Calculated properties

compound  space group  theory  isochoric molar heat capacity at 50 K [J/(mol K)]  isochoric molar heat capacity at 100 K [J/(mol K)]  isochoric molar heat capacity at 200 K [J/(mol K)]  isochoric molar heat capacity at 298 K [J/(mol K)]  isochoric molar heat capacity at 600 K [J/(mol K)]  isochoric molar heat capacity at 1000 K [J/(mol K)]
Cu2FeSiSe4  I-42m  r²SCAN  63.2  124.0  171.2  185.6  196.0  198.4